Computed values

## LaYO3/BiY0.5In0.5O3 heterojunction, (001) orientation, at the in-plane lattice constant of BiY0.5In0.5O3
a dielectric-dependent hybrid+SOC results
remark: this method failed a lab check: barrier for electrons
electron barrier from the first layer into the second: -2.515 eV

## Sr0.5Ba0.5TiO3/Ca0.5Ba0.5HfO3 heterojunction, (001) orientation, at the in-plane lattice constant of K0.5Ag0.5NbO3
a dielectric-dependent hybrid+SOC results
remark: this method failed a lab check: barrier for electrons
electron barrier from the first layer into the second: 1.997 eV

## InAs/GaSb0.6875As0.3125 heterojunction, (001) orientation, at the in-plane lattice constant of InAs
HSE06+SOC results
electron barrier from the first layer into the second: 0.553 eV
hole barrier from the first layer into the second: -0.500 eV
theoretical first layer's gap: 0.300 eV
theoretical second layer's gap: 0.353 eV

## ZnSe/ZnTe on ZnSe0.5Te0.5(001)
HSE06+SOC results
electron barrier from the first layer into the second: 0.867 eV
hole barrier from the first layer into the second: -0.895 eV
theoretical first layer's gap: 2.05 eV
theoretical second layer's gap: 2.02 eV
expt.: the interface of ZnSe with ZnTe: valence band offset = 0.8 eV (in size, approximate value)

## In0.1875Al0.0625Ga0.75As/Ga0.875Al0.125As heterojunction, (001) orientation, at the in-plane lattice constant of GaAs
HSE06+SOC results
electron barrier from the first layer into the second: 0.202 eV
hole barrier from the first layer into the second: 0.115 eV
theoretical first layer's gap: 1.12 eV
theoretical second layer's gap: 1.44 eV

## Cd0.1875Zn0.8125Se/ZnTe0.3125S0.6875 heterojunction, (110) orientation, at the in-plane lattice constant of GaAs
HSE06+SOC results
electron barrier from the first layer into the second: 0.169 eV
hole barrier from the first layer into the second: -0.287 eV
theoretical first layer's gap: 2.072 eV
theoretical second layer's gap: 1.954 eV

## Ga0.5625Al0.4375N/In0.0625Al0.75Ga0.1875N heterojunction, (0001) orientation, at the in-plane lattice constant of GaN
HSE06+SOC results
electron barrier from the first layer into the second: 0.202 eV
theoretical first layer's gap: 4.003 eV
theoretical second layer's gap: 4.361 eV

## GaAs/GaP0.125As0.875 heterojunction, (001) orientation, at the in-plane lattice constant of AlP
HSE06+SOC results
electron barrier from the first layer into the second: 0.052 eV
hole barrier from the first layer into the second: 0.080 eV
theoretical first layer's gap: 1.470 eV
theoretical second layer's gap: 1.602 eV

## BiScO3/LaSc0.75Al0.25O3 heterojunction, (001) orientation, at the in-plane lattice constant of K0.5Na0.5TaO3
a dielectric-dependent hybrid+SOC results
remark: this method failed a lab check: barrier for electrons
electron barrier from the first layer into the second: 1.772 eV

## Al0.1875In0.8125As/InAs heterojunction, (001) orientation, at the in-plane lattice constant of InAs
HSE06+SOC results
electron barrier from the first layer into the second: -0.240 eV
hole barrier from the first layer into the second: -0.0493 eV
theoretical first layer's gap: 0.589 eV
theoretical second layer's gap: 0.300 eV

## Ge0.6875Si0.3125/Ge heterojunction, (001) orientation, at the in-plane lattice constant of Si0.625Ge0.375
HSE06+SOC results
electron barrier from the first layer into the second: 0.145 eV
hole barrier from the first layer into the second: -0.329 eV
theoretical first layer's gap: 0.833 eV
theoretical second layer's gap: 0.649 eV

## β-Ga1.5Al0.5O3/β-Ga0.75Al1.25O3 heterojunction, (001) orientation, at the in-plane lattice constant of β-Ga1.5Al0.5O3
a dielectric-dependent hybrid+SOC results
electron barrier from the first layer into the second: 0.762 eV
theoretical first layer's gap: 5.547 eV
theoretical second layer's gap: 6.495 eV

## Pb0.5Ca0.5SnO3/Sr0.5Ba0.5TiO3 heterojunction, (001) orientation, at the in-plane lattice constant of SrTiO3
a dielectric-dependent hybrid+SOC results
remark: this method failed a lab check: barrier for electrons
electron barrier from the first layer into the second: -0.744 eV

## β-Ga2O3/β-AlGa0.5In0.5O3 heterojunction, (010) orientation, at the in-plane lattice constant of β-AlGa0.5In0.5O3
a dielectric-dependent hybrid+SOC results
electron barrier from the first layer into the second: 0.122 eV
theoretical first layer's gap: 4.93 eV
theoretical second layer's gap: 5.14 eV

## NaSb0.25Ta0.75O3/Sr0.5Pb0.5Ti0.75Ge0.25O3 heterojunction, (001) orientation, at the in-plane lattice constant of NaSb0.25Ta0.75O3
a dielectric-dependent hybrid+SOC results
remark: this method failed a lab check: barrier for electrons
electron barrier from the first layer into the second: -0.535 eV

## AlSb0.5625As0.4375/GaSb0.625As0.375 heterojunction, (001) orientation, at the in-plane lattice constant of InP
HSE06+SOC results
electron barrier from the first layer into the second: -0.318 eV
hole barrier from the first layer into the second: -0.514 eV
theoretical first layer's gap: 1.480 eV
theoretical second layer's gap: 0.648 eV

## Ga0.1875In0.8125As/AlSb0.75As0.25 heterojunction, (001) orientation, at the in-plane lattice constant of InP
HSE06+SOC results
electron barrier from the first layer into the second: 0.993 eV
hole barrier from the first layer into the second: -0.151 eV
theoretical first layer's gap: 0.421 eV
theoretical second layer's gap: 1.26 eV

## LaGa0.75Al0.25O3/SrTi0.25Sn0.75O3 heterojunction, (001) orientation, at the in-plane lattice constant of SrTiO3
a dielectric-dependent hybrid+SOC results
remark: this method failed a lab check: barrier for electrons
electron barrier from the first layer into the second: -1.007 eV

## Zn0.4375Mg0.5625S0.5625Se0.4375/AlSb0.0625As0.9375 heterojunction, (110) orientation, at the in-plane lattice constant of GaAs
HSE06+SOC results
remark: this method failed a lab check: barrier for electrons
electron barrier from the first layer into the second: -0.029 eV

## Ga0.3125Al0.6875As/In0.4375Ga0.5625As0.4375P0.5625 heterojunction, (110) orientation, at the in-plane lattice constant of GaAs
HSE06+SOC results
electron barrier from the first layer into the second: -0.268 eV
hole barrier from the first layer into the second: -0.228 eV
theoretical first layer's gap: 1.950 eV
theoretical second layer's gap: 1.453 eV

## CdSe/Mg0.625Zn0.375Te heterojunction, (001) orientation, at the in-plane lattice constant of ZnTe
HSE06+SOC results
electron barrier from the first layer into the second: 1.64 eV
hole barrier from the first layer into the second: -0.490 eV
theoretical first layer's gap: 1.38 eV
theoretical second layer's gap: 2.53 eV

## Zn0.875Mg0.125Se0.625Te0.375/ZnTe0.6875S0.3125 heterojunction, (001) orientation, at the in-plane lattice constant of InP
HSE06+SOC results
electron barrier from the first layer into the second: 0.093 eV
hole barrier from the first layer into the second: -0.286 eV
theoretical first layer's gap: 1.945 eV
theoretical second layer's gap: 1.752 eV

## Ga0.625In0.375As/Al0.375Ga0.625As0.5Sb0.5 heterojunction, (001) orientation, at the in-plane lattice constant of In0.125Al0.875As
HSE06+SOC results
electron barrier from the first layer into the second: 0.747 eV
hole barrier from the first layer into the second: -0.306 eV
theoretical first layer's gap: 0.788 eV
theoretical second layer's gap: 1.23 eV

## Cd0.5625Zn0.4375Se/Zn0.3125Mg0.6875S0.0625Se0.9375 heterojunction, (001) orientation, at the in-plane lattice constant of Zn0.625Cd0.375Se
HSE06+SOC results
electron barrier from the first layer into the second: 0.770 eV
hole barrier from the first layer into the second: 0.620 eV
theoretical first layer's gap: 1.67 eV
theoretical second layer's gap: 3.06 eV

## β-Ga1.75Al0.25O3/β-Al1.25In0.25Ga0.5O3 heterojunction, (001) orientation, at the in-plane lattice constant of β-Ga2O3
a dielectric-dependent hybrid+SOC results
electron barrier from the first layer into the second: 0.473 eV
theoretical first layer's gap: 5.231 eV
theoretical second layer's gap: 5.923 eV

## NaSbO3/BiGaO3 heterojunction, (001) orientation, at the in-plane lattice constant of LaAl0.5Ga0.5O3
a dielectric-dependent hybrid+SOC results
remark: this method failed a lab check: barrier for electrons
electron barrier from the first layer into the second: 1.52 eV

## Hg0.5625Cd0.4375S0.25Se0.75/MgTe0.25Se0.75 heterojunction, (001) orientation, at the in-plane lattice constant of ZnTe
HSE06+SOC results
electron barrier from the first layer into the second: 1.904 eV
hole barrier from the first layer into the second: 0.478 eV
theoretical first layer's gap: 0.546 eV
theoretical second layer's gap: 2.929 eV

## ZnS0.1875Se0.75Te0.0625/Zn0.375Cd0.625S0.9375Se0.0625 heterojunction, (001) orientation, at the in-plane lattice constant of GaAs
HSE06+SOC results
electron barrier from the first layer into the second: -0.538 eV
hole barrier from the first layer into the second: 0.626 eV
theoretical first layer's gap: 2.263 eV
theoretical second layer's gap: 2.351 eV

## β-Al0.25In0.25Ga1.5O3/β-In0.5Al0.5GaO3 heterojunction, (010) orientation, at the in-plane lattice constant of β-Ga2O3
a dielectric-dependent hybrid+SOC results
electron barrier from the first layer into the second: -0.120 eV
theoretical first layer's gap: 5.016 eV
theoretical second layer's gap: 4.691 eV

## In0.75Al0.25As/AlAs0.125Sb0.875 on In0.875Ga0.125As(001)
HSE06+SOC results
electron barrier from the first layer into the second: 0.960 eV
hole barrier from the first layer into the second: -0.316 eV
theoretical first layer's gap: 0.770 eV
theoretical second layer's gap: 1.41 eV

## GaSb0.875As0.125/Al0.5In0.5As heterojunction, (001) orientation, at the in-plane lattice constant of AlAs0.25Sb0.75
HSE06+SOC results
electron barrier from the first layer into the second: -0.172 eV
hole barrier from the first layer into the second: 0.718 eV
theoretical first layer's gap: 0.581 eV
theoretical second layer's gap: 1.13 eV

## Al0.5625In0.4375As/Ga0.6875In0.3125As heterojunction, (001) orientation, at the in-plane lattice constant of InP
HSE06+SOC results
electron barrier from the first layer into the second: -0.576 eV
hole barrier from the first layer into the second: -0.363 eV
theoretical first layer's gap: 1.528 eV
theoretical second layer's gap: 0.589 eV